When Sr₃Pd₂ (P4/mbm) is calculated with r2SCAN, the ΔE_hull is 41 meV per atom, the cohesive energy is 3.21 eV/atom, the DOS at EF is 0.20 per eV per atom, the bare linear specific-heat coefficient γb is 2.40 mJ/(mol K²) and the theoretical density is 5.25 g/cm^3.

When Mg₁₄FeBi (P6̄m2) is calculated with r2SCAN, the ΔE_hull is 106 meV per atom, the cohesive energy is 1.88 eV/atom, the DOS at EF is 0.42 per eV per atom, the bare linear specific-heat coefficient γb is 15.8 mJ/(mol K²), the theoretical density is 2.84 g/cm^3 and the formation energy per atom including spin-orbit coupling is 0.061 eV/atom.

We ran r2SCAN on MgTi₂CoIr₂Ga₂ (P4̄m2) and found that its ΔE_hull is 57 meV per atom, its cohesive energy is 5.11 eV/atom, its DOS at EF is 0.45 per eV per atom, its bare linear specific-heat coefficient γb is 8.40 mJ/(mol K²), its theoretical density is 10.2 g/cm^3 and its formation energy per atom including spin-orbit coupling is -0.641 eV/atom.

When WNi₉Si₂ (P4/mmm) is calculated with r2SCAN, the ΔE_hull is 49 meV per atom, the cohesive energy is 5.20 eV/atom, the DOS at EF is 0.72 per eV per atom, the bare linear specific-heat coefficient γb is 20.4 mJ/(mol K²), the theoretical density is 9.80 g/cm^3 and the formation energy per atom including spin-orbit coupling is -0.264 eV/atom.

When V₄Al₄₁ (F4̄3m) is calculated with r2SCAN, the ΔE_hull is 31 meV per atom, the cohesive energy is 3.78 eV/atom, the DOS at EF is 0.39 per eV per atom, the bare linear specific-heat coefficient γb is 41.0 mJ/(mol K²) and the theoretical density is 2.95 g/cm^3.

We ran r2SCAN on YFe₆Zn₆ (Immm) and found that its ΔE_hull is 146 meV per atom, its cohesive energy is 3.18 eV/atom, its DOS at EF is 0.63 per eV per atom, its bare linear specific-heat coefficient γb is 19.4 mJ/(mol K²) and its theoretical density is 7.31 g/cm^3.

We ran r2SCAN on Ce₂Pt₃ZnSi₄ (P4̄m2) and found that its ΔE_hull is 0.0 meV per atom, its cohesive energy is 5.56 eV/atom, its DOS at EF is 0.56 per eV per atom, its bare linear specific-heat coefficient γb is 13.3 mJ/(mol K²), its theoretical density is 9.70 g/cm^3 and its formation energy per atom including spin-orbit coupling is -1.047 eV/atom.

We ran r2SCAN on Ti₂Sb (Pnma) and found that its ΔE_hull is 29 meV per atom, its cohesive energy is 4.49 eV/atom, its DOS at EF is 0.74 per eV per atom, its bare linear specific-heat coefficient γb is 5.22 mJ/(mol K²), its theoretical density is 6.41 g/cm^3 and its formation energy per atom including spin-orbit coupling is -0.521 eV/atom.

We ran r2SCAN+U on Li₃Cu₄CoO₈ (C2/m) and found that its ΔE_hull is 50 meV per atom, its DOS at EF is 0.26 per eV per atom, its bare linear specific-heat coefficient γb is 9.6 mJ/(mol K²) and its theoretical density is 5.37 g/cm^3.

We ran r2SCAN on HfRuSn (P6̄2m) and found that its ΔE_hull is 35 meV per atom, its cohesive energy is 5.86 eV/atom, its DOS at EF is 0.30 per eV per atom, its bare linear specific-heat coefficient γb is 2.13 mJ/(mol K²), its theoretical density is 11.98 g/cm^3 and its formation energy per atom including spin-orbit coupling is -0.554 eV/atom.

When Zr₅Al (Cmmm) is calculated with r2SCAN, the ΔE_hull is 37 meV per atom, the cohesive energy is 5.51 eV/atom, the DOS at EF is 1.12 per eV per atom, the bare linear specific-heat coefficient γb is 15.90 mJ/(mol K²) and the theoretical density is 6.12 g/cm^3.

We ran r2SCAN on Nb2Ni3Ga (Fmmm) and found that its ΔE_hull is 56 meV per atom, its cohesive energy is 5.24 eV/atom, its DOS at EF is 0.56 per eV per atom, its bare linear specific-heat coefficient γb is 7.92 mJ/(mol K²) and its theoretical density is 8.95 g/cm^3.

When Ti₂S₃ (titanium(III) sulfide) (C2/m) is calculated with r2SCAN, the ΔE_hull is 22 meV per atom, the cohesive energy is 5.27 eV/atom, the DOS at EF is 0.51 per eV per atom, the bare linear specific-heat coefficient γb is 6.00 mJ/(mol K²) and the theoretical density is 3.65 g/cm^3. Measurements on Ti2S3 (phase not stated) find a density of 3.584 g/cm³.

When LaZr₄S₈ (R3̄m) is calculated with r2SCAN, the ΔE_hull is 21 meV per atom, the cohesive energy is 5.84 eV/atom, the DOS at EF is 0.30 per eV per atom, the bare linear specific-heat coefficient γb is 9.4 mJ/(mol K²) and the theoretical density is 4.00 g/cm^3.

We ran r2SCAN on WMo₁₄Al (P4/mmm) and found that its ΔE_hull is 42 meV per atom, its cohesive energy is 5.67 eV/atom, its DOS at EF is 0.48 per eV per atom, its bare linear specific-heat coefficient γb is 18.1 mJ/(mol K²), its theoretical density is 10.35 g/cm^3 and its formation energy per atom including spin-orbit coupling is -0.021 eV/atom.

When Ca₄Ag₂AuIn (R3̄m) is calculated with r2SCAN, the ΔE_hull is 20 meV per atom, the cohesive energy is 2.98 eV/atom, the DOS at EF is 0.42 per eV per atom, the bare linear specific-heat coefficient γb is 8.00 mJ/(mol K²), the theoretical density is 5.63 g/cm^3 and the formation energy per atom including spin-orbit coupling is -0.500 eV/atom.

When Hf9Mo4S (P63/mmc) is calculated with r2SCAN, the ΔE_hull is 8 meV per atom, the cohesive energy is 6.22 eV/atom, the DOS at EF is 0.69 per eV per atom, the bare linear specific-heat coefficient γb is 22.8 mJ/(mol K²), the theoretical density is 12.15 g/cm^3 and the formation energy per atom including spin-orbit coupling is -0.317 eV/atom.

When CrTi₂Se₄ (C2/m) is calculated with r2SCAN, the ΔE_hull is 0.0 meV per atom, the cohesive energy is 4.47 eV/atom, the DOS at EF is 0.24 per eV per atom, the bare linear specific-heat coefficient γb is 3.99 mJ/(mol K²) and the theoretical density is 5.41 g/cm^3.

When Y₄PdTeSe₂ (P2/m) is calculated with r2SCAN+rVV10, the ΔE_hull is 74 meV per atom, the cohesive energy is 5.31 eV/atom, the DOS at EF is 0.56 per eV per atom, the bare linear specific-heat coefficient γb is 10.48 mJ/(mol K²), the theoretical density is 6.15 g/cm^3 and the formation energy per atom including spin-orbit coupling is -1.590 eV/atom.

When Y₃VPt₁₂ (P4/mmm) is calculated with r2SCAN, the ΔE_hull is 11 meV per atom, the cohesive energy is 6.24 eV/atom, the DOS at EF is 0.69 per eV per atom, the bare linear specific-heat coefficient γb is 25.9 mJ/(mol K²), the theoretical density is 16.65 g/cm^3 and the formation energy per atom including spin-orbit coupling is -0.877 eV/atom.

We ran r2SCAN on SrY₂Si₆ (P6/mmm) and found that its ΔE_hull is 109 meV per atom, its cohesive energy is 4.69 eV/atom, its DOS at EF is 0.51 per eV per atom, its bare linear specific-heat coefficient γb is 10.71 mJ/(mol K²) and its theoretical density is 3.98 g/cm^3.

We ran r2SCAN on Y₅In₄Al (P4/mmm) and found that its ΔE_hull is 41 meV per atom, its cohesive energy is 3.95 eV/atom, its DOS at EF is 0.43 per eV per atom, its bare linear specific-heat coefficient γb is 10.2 mJ/(mol K²) and its theoretical density is 5.98 g/cm^3.

We ran r2SCAN on Hf₂Zr₂Al₃ (P6/mmm) and found that its ΔE_hull is 0.0 meV per atom, its cohesive energy is 5.47 eV/atom, its DOS at EF is 0.37 per eV per atom, its bare linear specific-heat coefficient γb is 6.09 mJ/(mol K²), its theoretical density is 7.61 g/cm^3 and its formation energy per atom including spin-orbit coupling is -0.490 eV/atom.

When CaMg₂Au₄In (R3̄m) is calculated with r2SCAN, the ΔE_hull is 97 meV per atom, the cohesive energy is 3.25 eV/atom, the DOS at EF is 0.32 per eV per atom, the bare linear specific-heat coefficient γb is 6.08 mJ/(mol K²), the theoretical density is 10.21 g/cm^3 and the formation energy per atom including spin-orbit coupling is -0.547 eV/atom.

We ran r2SCAN+rVV10 on CsNiPaSe3 (P21/m) and found that its ΔE_hull is 63 meV per atom, its cohesive energy is 4.75 eV/atom, its DOS at EF is 0.32 per eV per atom, its bare linear specific-heat coefficient γb is 4.56 mJ/(mol K²), its theoretical density is 6.29 g/cm^3 and its formation energy per atom including spin-orbit coupling is -1.315 eV/atom.

When Sr₂Mg₄Sn₃Bi (P4̄m2) is calculated with r2SCAN, the ΔE_hull is 75 meV per atom, the cohesive energy is 2.74 eV/atom, the DOS at EF is 0.10 per eV per atom, the bare linear specific-heat coefficient γb is 2.5 mJ/(mol K²), the theoretical density is 4.84 g/cm^3 and the formation energy per atom including spin-orbit coupling is -0.491 eV/atom.

When MoFe₄ (I4/mmm) is calculated with r2SCAN, the ΔE_hull is 83 meV per atom, the cohesive energy is 4.78 eV/atom, the DOS at EF is 0.74 per eV per atom, the bare linear specific-heat coefficient γb is 8.75 mJ/(mol K²) and the theoretical density is 8.57 g/cm^3.

We ran r2SCAN on Ba₂PdGa₂ (C2/m) and found that its ΔE_hull is 74 meV per atom, its cohesive energy is 3.31 eV/atom, its DOS at EF is 0.69 per eV per atom, its bare linear specific-heat coefficient γb is 8.20 mJ/(mol K²) and its theoretical density is 5.89 g/cm^3.

When Rb₃CuAu₂Cl₉ (P3̄m1) is calculated with r2SCAN+rVV10, the ΔE_hull is 27 meV per atom, the cohesive energy is 3.03 eV/atom, the DOS at EF is 0.18 per eV per atom, the bare linear specific-heat coefficient γb is 6.3 mJ/(mol K²), the theoretical density is 4.65 g/cm^3 and the formation energy per atom including spin-orbit coupling is -1.297 eV/atom.

When ScHf₂Al₃ (Imma) is calculated with r2SCAN, the ΔE_hull is 71 meV per atom, the cohesive energy is 4.99 eV/atom, the DOS at EF is 0.69 per eV per atom, the bare linear specific-heat coefficient γb is 9.72 mJ/(mol K²), the theoretical density is 7.11 g/cm^3 and the formation energy per atom including spin-orbit coupling is -0.404 eV/atom.

We ran r2SCAN on YMg₃Rh₄ (P4/mmm) and found that its ΔE_hull is 6 meV per atom, its cohesive energy is 4.46 eV/atom, its DOS at EF is 0.47 per eV per atom, its bare linear specific-heat coefficient γb is 8.88 mJ/(mol K²) and its theoretical density is 7.42 g/cm^3.

We ran r2SCAN on Y6SnGe2S3 (C2/m) and found that its ΔE_hull is 72 meV per atom, its cohesive energy is 5.34 eV/atom, its DOS at EF is 0.22 per eV per atom, its bare linear specific-heat coefficient γb is 6.4 mJ/(mol K²), its theoretical density is 5.08 g/cm^3 and its formation energy per atom including spin-orbit coupling is -1.622 eV/atom.